crystal  space group  functional  result
Ca$_{3}$Pt$_{9}$B$_{2}$As  P$\bar{3}$m1  r²SCAN  unscreened plasma energy of free electrons 3.46 eV; least unscreened plasma energy over polarisations 3.39 eV; lowest plasmon 12.53 eV; plasmonic quality −ε1/ε2 at 633 nm 0.14; sunlight absorbed by an opaque piece 41 %; daylight through a 10 nm film 22 %
Pd$_{4}$Al$_{3}$Si  R3  r²SCAN  unscreened plasma energy of free electrons 4.55 eV; lowest plasmon 18.97 eV; sunlight absorbed by an opaque piece 47 %; daylight through a 10 nm film 22 %; width of hyperbolic range 0.00 eV; mean interband ε2 from 800 to 2500 nm 18
HfTa$_{2}$Ga$_{4}$  I4/mmm  r²SCAN  unscreened plasma energy of free electrons 2.82 eV; least unscreened plasma energy over polarisations 2.66 eV; lowest plasmon 17.26 eV; sunlight absorbed by an opaque piece 45 %; daylight through a 10 nm film 25 %; width of hyperbolic range 0.00 eV
Sr3AgGa2  Cmmm  r²SCAN  unscreened plasma energy of free electrons 4.53 eV; least unscreened plasma energy over polarisations 4.23 eV; lowest plasmon 10.43 eV; plasmonic quality −ε1/ε2 at 633 nm 0.85; sunlight absorbed by an opaque piece 33 %; daylight through a 10 nm film 44 %